First-principles data

lithium niobate in R3m, no. 160 was studied in r2SCAN meta-GGA, where its cell volume V (hexagonal axes) equals 186.3 Å³ and its number of formula units Z equals 3.
Within r²SCAN+rVV10, Sc5S6 in C2/m, no. 12 is found to have a conventional cell volume of 414.3 Å³ and a number of atoms in the cell of 22.
iron oxyfluoride in Pnma, no. 62 was studied in r²SCAN+U, where its volume of the conventional unit cell equals 144.4 Å³, its number of atoms in the cell equals 12 and its volume per atom equals 12.03 Å³.
PdAu in Pm-3m was studied in DFT (PBE), where its unit cell volume (2 atoms) equals 33.34 Å³.
Within HSE06+D3, boron antimonide in F-43m, no. 216 is found to have a volume of the conventional unit cell (8 atoms) of 137.8 Å³ and a volume per atom of 17.23 Å³.
HgU2O7 in R-3m was studied in r²SCAN+rVV10, where its cell volume (hexagonal axes) equals 384.9 Å³ and its number of atoms in the cell equals 30.
Within r²SCANh, chalcopyrite silver gallium telluride is found to have a unit cell volume (Z = 4) of 489.1 Å³ and a volume per atom of 30.57 Å³.
Within DFT (PBEsol), HfZrO4 in I-4m2 is found to have a volume of the conventional unit cell (12 atoms) of 167.9 Å³.
Os in P63/mmc was studied in DFT (PBEsol), where its unit cell volume equals 27.67 Å³ and its number of atoms in the cell equals 2.
lanthanum hexaboride in Pm-3m, no. 221 was studied in PET-MAD-S 1.6 (machine-learned potential), where its unit cell volume (Z = 1) equals 72.64 Å³.
PdPt2Al3 in P4/mmm was studied in r²SCAN+rVV10, where its volume of the unit cell equals 85.41 Å³ and its number of atoms in the cell equals 6.
Ca3Zn2Ga in P4/mmm, no. 123 was studied in r2SCAN meta-GGA, where its volume of the unit cell equals 146.4 Å³ and its number of formula units Z equals 1.
Within r2SCAN meta-GGA, Cu3Ta4O12 in R32 is found to have a volume of the conventional unit cell (hexagonal axes, 57 atoms) of 654.9 Å³.
Within r2SCAN meta-GGA, Ti2Be2C3 in R-3m, no. 166 is found to have a volume of the conventional unit cell (hexagonal axes, 42 atoms) of 365.4 Å³.
Within r2SCAN meta-GGA, ZnGaON in Pmc21, no. 26 is found to have a cell volume of 93.52 Å³ and a number of formula units Z of 2.
Within r²SCAN+rVV10, Ga2SeS in R3m, no. 160 is found to have a volume of the conventional unit cell (hexagonal axes) of 276.2 Å³ and a number of formula units Z of 3.
silicon ditelluride in Ibam, no. 72 was studied in rev-vdW-DF2, where its cell volume (12 atoms) equals 403.2 Å³ and its volume per atom equals 33.60 Å³.
GeSiCSn in Pmm2, no. 25 was studied in r2SCAN meta-GGA, where its unit cell volume equals 71.83 Å³, its number of formula units Z equals 1 and its volume per atom equals 17.96 Å³.
Within r²SCAN+D4, europium titanate in Pm-3m, no. 221 is found to have a cell volume (5 atoms) of 58.90 Å³.
Within r²SCAN+rVV10, TlAsCl4 in P-1, no. 2 is found to have a unit cell volume (Z = 4) of 684.2 Å³.
Hf3ZrO8 in P-43m, no. 215 was studied in DFT-LDA, where its cell volume V equals 126.4 Å³ and its number of formula units Z equals 1.
Nb8Cd in I4/mmm, no. 139 was studied in GFN1-xTB (tight binding), where its cell volume (Z = 2) equals 339.5 Å³.
Co2Cr3O12 in Pbcn, no. 60 was studied in r2SCAN meta-GGA, where its volume of the conventional unit cell equals 741.2 Å³ and its number of formula units Z equals 4.
Within DFT-LDA, rock-salt GaTe in Fm-3m is found to have a unit cell volume of 189.4 Å³ and a number of formula units Z of 4.
cubic antiperovskite Sr3NSb was studied in DFT (PBEsol), where its volume of the conventional unit cell (5 atoms) equals 136.0 Å³ and its volume per atom equals 27.19 Å³.
Within r2SCAN meta-GGA, LaPtGa5 in P4/mmm, no. 123 is found to have a volume of the unit cell of 138.6 Å³ and a number of atoms in the cell of 7.
Within rev-vdW-DF2, GdIBr2 in C2/m, no. 12 is found to have a unit cell volume of 612.3 Å³ and a number of atoms in the cell of 16.
ordered Hf0.5Zr0.5Se2 in I-4m2, no. 119 was studied in DFT-LDA, where its unit cell volume equals 293.1 Å³, its number of atoms in the cell equals 12 and its volume per atom equals 24.42 Å³.
NaPdZn in Amm2, no. 38 was studied in r2SCAN meta-GGA, where its unit cell volume (Z = 16) equals 1028 Å³ and its volume per atom equals 21.42 Å³.
Nb2CN in P4/mmm, no. 123 was studied in r2SCAN meta-GGA, where its unit cell volume (4 atoms) equals 43.95 Å³.
tantalum ditelluride in R-3m, no. 166 was studied in r²SCAN+D3(BJ), where its unit cell volume (hexagonal axes) equals 492.0 Å³ and its number of formula units Z equals 6.
Ca3YTe4 in Pm-3m, no. 221 was studied in DFT-LDA, where its volume of the conventional unit cell (Z = 1) equals 231.0 Å³ and its volume per atom equals 28.88 Å³.